DFT results

| Compound | Space group | Case | Functional | Remark | Result |
|---|---|---|---|---|---|
| W5Al | Cmmm | - | r2SCAN | - | small-sphere absorption in water over the 400–700 nm range 9.5 μm²/μm³; small-sphere absorption in water over the 700–1350 nm range 3.7 μm²/μm³ |
| BaCuAs2 | Cmcm | - | r2SCAN | - | nearest-neighbour bond length d(Cu–As) 2.51 Å; nearest-neighbour bond length d(Ba–As) 3.36 Å |
| NiPd2Cu2 | C2/m | - | r2SCAN | - | stiffness coefficient c46 -10.4 GPa |
| HfZr6Zn2 | P-1 | - | r2SCAN | metallic, and in good metals electrons carry most of the heat | B/G ratio 3.25; compressional wave velocity 4.22 km s⁻¹; transverse sound velocity 1.97 km s⁻¹; average sound velocity 2.22 km s⁻¹; Debye temperature 240 K; glass limit of κ_lat 0.60 W/m·K |
| AgInGa4Te8 (001) | C2 | half a plane of Te termination above Te and AgGa and, on the other side, half a plane of Te termination above Ga, Te and Te | r2SCAN+rVV10 | - | mean E_surf 0.56 J/m^2; energy of occupied surface states above the valence band maximum 0.33 eV; tensile surface stress averaged over both faces and all in-plane directions 0.5 N/m |
| Ba2ZnAsSb (100) | P21/m | 14.9 Å thick film | HISS | - | VBM depth below vacuum 3.5 eV |
| WCo8 | I4/mmm | - | r2SCAN | - | plasma frequency 4.14 eV; Fermi-surface rms average of vF 2.74 ×10⁵ m/s; product of resistivity and mean free path 8.77 ×10⁻¹⁶ Ω m²; smallest intraband plasma frequency 3.59 eV; highest plasma frequency ωp in any direction 5.05 eV; resistivity scaling figure of merit ρλ for the best axis 6.02 ×10⁻¹⁶ Ω m² |
| HfAuAl | P63/mmc | with the lattice vectors of NbAuAl | HSE12 | - | near-Fermi-level density of states (DOS, window half-width ≈ 0.2 eV) 0.511 states/eV per atom |
| CaLa2VO6 | R-3 | - | HSE06 | - | highest V on-site moment magnitude within atom-centered spheres 0.79 μ_B |
| RbNa3WO5 | C2/m | - | r2SCAN shifted to the HSE06 gap | - | static refractive index n(0) 1.75; optical permittivity ε_opt 3.08; n at 589 nm 1.79; double refraction at long wavelengths 0.101; birefringence Δn at 589 nm 0.118; Abbe's number 32 |
| PtCuF4 | Immm | under uniaxial strain of +3% in the [100] direction, other dimensions fixed | r2SCAN | - | total magnetic moment per atom 0.1 μB per atom |
| In3Al13S21 | Cm | - | r2SCAN | - | average Bader charge of In 0.75 e; average Bader charge of Al 2.34 e; average Bader charge of S -1.56 e |